* monoclinic molybdenum dioxide, without spin polarization: r²SCAN+U crystallographic density D_x 6.45 g/cc, electronic DOS g(E_F) 0.137 per eV per atom; vs experiment: MoO2 (monoclinic (distorted rutile), P21/c): density = 6.5 g/cm³